First-principles data

| crystal | space group | theory | result |
|---|---|---|---|
| orthorhombic As1 Ba2 Cd1 P1 | No. 46 | HSE | density 5.165 g/cm^3; ⟨d_NN⟩ 2.939 Å; lattice constant a 6.637 Å; lattice constant b 7.181 Å; length of lattice vector c 13.30 Å; As–neighbour distance averaged over the 2 closest atoms 2.773 Å |
| Ru2Ir2Si3As | P21/c | r²SCAN | atomic volume 14.0 Å3/atom |
| tetragonal Fe1 Ga5 | No. 140 | r²SCAN | d ln M/d ln V 1.76; B 82.4 GPa |
| orthorhombic CaSiO3 (monocalcium silicate) | No. 63 | r²SCAN | CBM effective mass 0.72 m0 |